1. TaMoOs4Ga2 intermetallic [P4/mmm]: DFT (PBE) theoretical band gap 0.00 eV
2. Cu6Al5 [C2/c]: DFT (PBEsol) theoretical band gap 0.00 eV